DFT (r2SCAN) gives Ca2GaNi4Si3 (space group P4mm) a modulus of rigidity (G) of 52 GPa and an E-modulus of 134 GPa.
r2SCAN+rVV10 gives Ag3SbTe3 (space group R-3) a modulus of rigidity (G) of 18 GPa and an E-modulus of 47 GPa.
DFT (r2SCAN) gives N6W3Zn (space group P6_3/mmc) a modulus of rigidity (G) of 169 GPa and an E-modulus of 433 GPa.
r2SCAN+U predicts that CdCo2O4 spinel has a modulus of rigidity (G) of 62 GPa and an E-modulus of 169 GPa.
DFT (r2SCAN) predicts that BiF6HgNa (space group P3) has a modulus of rigidity (G) of 31.3 GPa and an E-modulus of 84 GPa.
DFT (r2SCAN) predicts that AlOF (space group P21/c) has a modulus of rigidity (G) of 51 GPa and an E-modulus of 134 GPa.
DFT (PBE) gives HfSSi (space group P4/nmm) a modulus of rigidity (G) of 92 GPa and an E-modulus of 224 GPa.
DFT (r2SCAN) gives CaY2C (space group P-3m1) a modulus of rigidity (G) of 25 GPa and an E-modulus of 64 GPa.
DFT (r2SCAN) predicts that BCoTi (space group Pnma) has a modulus of rigidity (G) of 136 GPa and an E-modulus of 343 GPa.
r2SCAN+rVV10 gives CuOSeY (space group P4/nmm) a modulus of rigidity (G) of 42 GPa and an E-modulus of 110 GPa.
DFT (r2SCAN) predicts that F6Li3Sc (space group P321) has a modulus of rigidity (G) of 35 GPa and an E-modulus of 87 GPa.
DFT (r2SCAN) gives BaSiO3 (space group P212121) a modulus of rigidity (G) of 31 GPa and an E-modulus of 80 GPa.
DFT (r2SCAN) gives BLi (space group P6_3/mmc) a modulus of rigidity (G) of 43 GPa and an E-modulus of 108 GPa.
r2SCAN+rVV10 predicts that Hf3K4Se14 (space group C2/c) has a modulus of rigidity (G) of 7.4 GPa and an E-modulus of 19.7 GPa.
DFT (PBE) gives Ru5IrSi4 (space group P4mm) (no spin) a modulus of rigidity (G) of 124 GPa and an E-modulus of 321 GPa.
DFT (r2SCAN) predicts that GeIr2SiSr (space group P4/nmm) (spin-paired calculation) has a modulus of rigidity (G) of 82 GPa and an E-modulus of 197 GPa.
DFT (r2SCAN) gives InNi6Pa8 (space group R-3) a modulus of rigidity (G) of 32 GPa and an E-modulus of 87.7 GPa.
DFT (r2SCAN) predicts that Sr2InTaO6 (space group Fm-3m) has a modulus of rigidity (G) of 86.6 GPa and an E-modulus of 221 GPa.
DFT (r2SCAN) predicts that EuIr3P (space group P4/nmm) has a modulus of rigidity (G) of 81 GPa and an E-modulus of 214 GPa.
DFT (r2SCAN) gives AlLiO4Ti (space group Imma) a modulus of rigidity (G) of 92.6 GPa and an E-modulus of 231 GPa.
DFT (r2SCAN) predicts that As2CuMn2Ni (space group P-4m2) has a modulus of rigidity (G) of 41.8 GPa and an E-modulus of 112 GPa.
r2SCAN+rVV10 gives BBaClO2 (space group P2_1) a modulus of rigidity (G) of 22 GPa and an E-modulus of 57 GPa.
DFT (r2SCAN) predicts that B4CTi3 (space group P6_3/mmc) has a modulus of rigidity (G) of 244.3 GPa and an E-modulus of 557 GPa.
DFT (r2SCAN) gives Sc2RuCd (space group P4/mmm) a modulus of rigidity (G) of 43 GPa and an E-modulus of 113 GPa.
r2SCAN+rVV10 predicts that AlKO6Pd2 (space group P-31m) has a modulus of rigidity (G) of 33 GPa and an E-modulus of 85 GPa.
r2SCAN+rVV10 predicts that ClF5Ti2 (space group C2/m) has a modulus of rigidity (G) of 20 GPa and an E-modulus of 49 GPa.
DFT (PBE) gives Nb7Sn4Ti5 (space group P2) a modulus of rigidity (G) of 22 GPa and an E-modulus of 63 GPa.
DFT (r2SCAN) predicts that B2 LuZn has a modulus of rigidity (G) of 45 GPa and an E-modulus of 113 GPa.
DFT (r2SCAN) predicts that O3PaTl (space group Pm-3m) has a modulus of rigidity (G) of 61 GPa and an E-modulus of 161 GPa.
DFT (PBE) gives B2La3N3Ni2 (space group I4/mmm) a modulus of rigidity (G) of 65 GPa and an E-modulus of 169 GPa.
DFT (PBE) gives LaNiZn2 (space group Cmcm) a modulus of rigidity (G) of 27.4 GPa and an E-modulus of 73 GPa.
r2SCAN+rVV10 predicts that AgLiPo2Rb2 (space group P-4m2) has a modulus of rigidity (G) of 10 GPa and an E-modulus of 26 GPa.